DFT (PBEsol) run on Al3Cu2Zn (P4/mmm, No. 123) finished: volume = 13.9 Å³/atom